At the HSE06+SOC level, electrons in Ba3Zn2As4 [C2/m] shows a S (900 K, doping 1e+18 cm⁻³) of -13 μV K⁻¹, a S (900 K, doping 1e+19 cm⁻³) of -18 μV K⁻¹ and a S (900 K, doping 1e+20 cm⁻³) of -58 μV K⁻¹.
According to r2SCAN, a (1 0 1)-oriented surface of monoclinic CsYMo$_{2}$O$_{8}$ [P2/c] (outermost layer O, subsurface O and 2 O) has an outward relaxation of surface O atoms relative to the slab center of 0.41 Å.
At the r2SCAN+rVV10 level, trigonal AgInS$_{2}$ [P3m1] shows a DOS-weighted average of E − E$_{F}$ over occupied S 3p states of -4.00 eV.
At the r2SCAN+rVV10 level, Mg-terminated MgB$_{2}$(0001) with a Na(110) overlayer shows an ideal work of separation (W$_{sep}$) of 0.98 J m⁻², a work of adhesion (lesser of the work of separation and twice the metal surface energy) of 0.53 J m⁻², a Young's contact angle of 0 degrees and an interface spacing of 2.98 Å.
According to r2SCAN, monoclinic Ba$_{2}$Au$_{6}$ZnBi [C2/m] has a nearest-neighbour Au–Zn distance of 2.56 Å, a nearest-neighbour Au–Bi distance of 2.96 Å and a nearest-neighbour Ba–Au distance of 3.37 Å.
According to optB88-vdW, 3R-NbS$_{2}$ ((0001) plane strained biaxially by +1%, remaining dimensions unchanged) has a min. optical phonon freq. at Γ (imag. as negative) of 201.1 cm^-1.
At the SCAN+rVV10 level, V2W2Mo3 [C2/m] shows an electronic density of states near the Fermi level (within about 0.2 eV) of 0.485 states/eV per atom.
At the r2SCAN+U level, orthorhombic CsGaCrF$_{6}$ [Imma] shows a Cs 5p electron count per atom (filled states) of 6.0, a Cs 5p-band center vs. VBM (occupied states) of -9.38 eV, a Ga 4s electron count per atom (filled states) of 0.4, a Ga 4s-band center vs. VBM (occupied states) of -10.05 eV, a Ga 4p electron count per atom (filled states) of 0.6 and a Ga 4p-band center vs. VBM (occupied states) of -8.05 eV.
According to r2SCAN, a (0 1 0)-oriented surface of monoclinic TiTa$_{5}$ [P2$_{1}$/m] (9.2 Å thick layer) has an E$_{vac}$ − E$_{F}$ of 4.9 eV.
According to r2SCAN+U, Sr3Fe2TeO9 [P-3c1] has a nearest-neighbour Fe–O distance of 1.92 Å, a nearest-neighbour Te–O distance of 1.92 Å and a nearest-neighbour Sr–O distance of 2.59 Å.
At the r2SCAN level, orthorhombic Mg$_{4}$AgIn$_{2}$ [Cmmm] shows a plasma frequency ω$_{p}$ of 6.38 eV, an rms Fermi velocity ⟨v_F²⟩^(1/2) of 10.7 ×10⁵ m/s, a ρ$_{0}$ × λ of 13.4 ×10⁻¹⁶ Ω m², a min. plasma freq. of 5.62 eV, a largest principal plasma frequency of 7.62 eV and a resistivity × MFP along the best axis of 9.79 ×10⁻¹⁶ Ω m².
According to PBEsol, orthorhombic RhCdIn [Imma] has a ΔE$_{f}$ of -0.3 eV per atom.
At the HSE06 level, monoclinic C$_{6}$Cl$_{4}$S$_{6}$Ru$_{2}$ [C2/m] (under 2 GPa) shows a calculated band gap of 2.7 eV.
At the HSE06 level, tetragonal BaSrNi$_{4}$V$_{4}$O$_{16}$ [I-4c2] shows an optical permittivity ε$_{opt}$ of 4.22, an index of refraction of 2.05, a birefringence of 0.029, a reflectivity below the band gap of 0.119 and a clamped-ion polarisability of 38.8 Å³ per formula unit.
According to r2SCAN+rVV10, Fr2RbScBr6 [Fm-3m] has a Rb 4p electron count per atom (filled states) of 6.0, a Rb 4p-band center vs. VBM (occupied states) of -8.93 eV, a Sc 3d electron count per atom (filled states) of 1.5, a Br 4p electron count per atom (filled states) of 5.6 and a Br 4p-band center vs. VBM (occupied states) of -1.07 eV.
According to r2SCAN+rVV10, wurtzite HgS has a nearest-neighbour Hg–S distance of 2.55 Å.